crystal & symmetry & method & result \\
\hline
orthorhombic Sc$_{2}$Pd$_{8}$P & Immm & DFT-r2SCAN & field gradient Vzz (Sc) -1.19 ×10²¹ V/m²; field gradient's asymmetry (Sc) 0.19; quadrupole coupling size (Sc) 6.35 MHz; highest NQR line (Sc) 1.36 MHz; field gradient Vzz (P) 4.54 ×10²¹ V/m²; field gradient's asymmetry (P) 0.73 \\
monoclinic Ca$_{3}$SbP & C2/m & r²SCAN+rVV10 & field gradient Vzz (Sb) 3.85 ×10²¹ V/m²; field gradient's asymmetry (Sb) 0.91; quadrupole coupling size (Sb) 50.5 MHz; highest NQR line (Sb) 13.6 MHz; field gradient Vzz (P) 4.21 ×10²¹ V/m²; field gradient's asymmetry (P) 0.13 \\
cubic ScGaF$_{6}$ & Fm$\bar{3}$m & DFT-r2SCAN & field gradient Vzz (Sc) 0.00 ×10²¹ V/m²; field gradient Vzz (Ga) 0.00 ×10²¹ V/m²; field gradient Vzz (F) 11.4 ×10²¹ V/m²; field gradient's asymmetry (F) 0.00 \\
V6AlGe & Pm-3 & DFT-r2SCAN & field gradient Vzz (V) -2.66 ×10²¹ V/m²; field gradient's asymmetry (V) 0.97; quadrupole coupling size (V) 3.34 MHz; highest NQR line (V) 0.644 MHz; field gradient Vzz (Al) 0.00 ×10²¹ V/m²; field gradient Vzz (Ge) 0.00 ×10²¹ V/m² \\
tetragonal TiV$_{2}$Al$_{2}$ & P4/mbm & DFT-r2SCAN & field gradient Vzz (Ti) 0.67 ×10²¹ V/m²; field gradient's asymmetry (Ti) 0.00; quadrupole coupling size (Ti) 3.98 MHz; highest NQR line (Ti) 0.852 MHz; field gradient Vzz (V) -3.98 ×10²¹ V/m²; field gradient's asymmetry (V) 0.12 \\
monoclinic CuSn(PO$_{4}$)$_{2}$ & P2$_{1}$/m & r²SCAN+U & field gradient Vzz (Cu) 17.8 ×10²¹ V/m²; field gradient's asymmetry (Cu) 0.61; quadrupole coupling size (Cu) 94.7 MHz; highest NQR line (Cu) 50.2 MHz; field gradient Vzz (Sn) 10.1 ×10²¹ V/m²; field gradient's asymmetry (Sn) 0.41 \\
tetragonal ScTi$_{2}$Ir$_{3}$ & P4/mmm & DFT-r2SCAN & field gradient Vzz (Sc) -2.52 ×10²¹ V/m²; field gradient's asymmetry (Sc) 0.00; quadrupole coupling size (Sc) 13.4 MHz; highest NQR line (Sc) 2.87 MHz; field gradient Vzz (Ti) 0.60 ×10²¹ V/m²; field gradient's asymmetry (Ti) 0.00 \\
CaLa2Ni9 & R3m & DFT-r2SCAN & field gradient Vzz (Ca) -0.03 ×10²¹ V/m² \\
HgVAsO6 & P312 & DFT-r2SCAN & field gradient Vzz (V) 2.22 ×10²¹ V/m²; field gradient's asymmetry (V) 0.00; quadrupole coupling size (V) 2.79 MHz; highest NQR line (V) 0.598 MHz; field gradient's asymmetry (As) 0.00 \\
BaLa2TiN4 & Cmcm & DFT-r2SCAN & field gradient Vzz (Ba) 9.68 ×10²¹ V/m²; field gradient's asymmetry (Ba) 0.65; quadrupole coupling size (Ba) 55.2 MHz; highest NQR line (Ba) 29.5 MHz; field gradient Vzz (La) 0.89 ×10²¹ V/m²; field gradient's asymmetry (La) 0.85 \\
tetragonal Mn$_{6}$CoNi & P4/mmm & DFT-r2SCAN & field gradient Vzz (Co) -2.65 ×10²¹ V/m²; field gradient's asymmetry (Co) 0.30; quadrupole coupling size (Co) 26.9 MHz; highest NQR line (Co) 5.71 MHz; field gradient Vzz (Ni) -4.72 ×10²¹ V/m²; field gradient's asymmetry (Ni) 0.13 \\
C4H12Cl4N2Pt & Cmce & r²SCAN+rVV10 & field gradient Vzz (N) -1.85 ×10²¹ V/m²; field gradient's asymmetry (N) 0.76; quadrupole coupling size (N) 0.913 MHz; highest NQR line (N) 0.857 MHz; field gradient Vzz (C) 3.93 ×10²¹ V/m²; field gradient's asymmetry (C) 0.37 \\
monoclinic Tl$_{2}$InUTe$_{4}$ & P2/m & r²SCAN+rVV10 & field gradient Vzz (In) 6.90 ×10²¹ V/m²; field gradient's asymmetry (In) 0.12; quadrupole coupling size (In) 129 MHz; highest NQR line (In) 21.5 MHz \\
tetragonal FePaGe$_{2}$O$_{8}$ & I$\bar{4}$m2 & r²SCAN+U & field gradient Vzz (Fe) 4.84 ×10²¹ V/m²; field gradient's asymmetry (Fe) 0.00 \\
orthorhombic RuSb & Pnma & DFT-r2SCAN & field gradient Vzz (Ru) 5.18 ×10²¹ V/m²; field gradient's asymmetry (Ru) 0.27; quadrupole coupling size (Ru) 57.7 MHz; highest NQR line (Ru) 17.1 MHz; field gradient Vzz (Sb) -11.9 ×10²¹ V/m²; field gradient's asymmetry (Sb) 0.81 \\
orthorhombic Ca$_{7}$Ag$_{3}$N$_{2}$ & Cmmm & DFT-r2SCAN & field gradient Vzz (N) 0.22 ×10²¹ V/m²; field gradient's asymmetry (N) 0.27; quadrupole coupling size (N) 0.111 MHz; highest NQR line (N) 0.091 MHz \\
orthorhombic YMg$_{6}$Ag$_{6}$ & Immm & DFT-r2SCAN & field gradient Vzz (Y) -1.08 ×10²¹ V/m²; field gradient's asymmetry (Y) 0.16 \\
Ba2Bi2CuZnF14 & C2/c & r²SCAN+U & field gradient Vzz (Zn) -4.98 ×10²¹ V/m²; field gradient's asymmetry (Zn) 0.74; quadrupole coupling size (Zn) 14.7 MHz; highest NQR line (Zn) 4.06 MHz \\
monoclinic Cd$_{2}$P$_{3}$Cl & C2/c & DFT-r2SCAN & field gradient Vzz (Cd) -15.7 ×10²¹ V/m²; field gradient's asymmetry (Cd) 0.83; field gradient Vzz (Cl) -6.56 ×10²¹ V/m²; field gradient's asymmetry (Cl) 0.02; quadrupole coupling size (Cl) 13.0 MHz; highest NQR line (Cl) 6.48 MHz \\
trigonal CaCu$_{2}$S$_{2}$ & P$\bar{3}$m1 & DFT-r2SCAN & field gradient Vzz (Ca) -0.24 ×10²¹ V/m²; field gradient's asymmetry (Ca) 0.00; quadrupole coupling size (Ca) 0.238 MHz; highest NQR line (Ca) 0.051 MHz; field gradient Vzz (Cu) 1.01 ×10²¹ V/m²; field gradient's asymmetry (Cu) 0.00 \\
orthorhombic Ca$_{2}$Ag$_{4}$Al$_{5}$ & Immm & DFT-r2SCAN & field gradient Vzz (Ca) 1.82 ×10²¹ V/m²; field gradient's asymmetry (Ca) 0.03; quadrupole coupling size (Ca) 1.79 MHz; highest NQR line (Ca) 0.384 MHz; field gradient Vzz (Ag) -5.80 ×10²¹ V/m²; field gradient's asymmetry (Ag) 0.42 \\
tetragonal CoNiAl$_{2}$ & P4/mmm & DFT-r2SCAN & field gradient Vzz (Co) -0.16 ×10²¹ V/m²; field gradient's asymmetry (Co) 0.00; quadrupole coupling size (Co) 1.67 MHz; highest NQR line (Co) 0.357 MHz; field gradient Vzz (Ni) 0.00 ×10²¹ V/m²; field gradient Vzz (Al) 0.38 ×10²¹ V/m² \\
marcasite-type OsTe$_{2}$ & - & DFT-r2SCAN & field gradient Vzz (Te) 29.6 ×10²¹ V/m²; field gradient's asymmetry (Te) 0.38 \\
monoclinic YInGeS$_{4}$ & P2$_{1}$ & r²SCAN+rVV10 & field gradient Vzz (Ge) -2.51 ×10²¹ V/m²; field gradient's asymmetry (Ge) 0.92; quadrupole coupling size (Ge) 11.9 MHz; highest NQR line (Ge) 1.84 MHz \\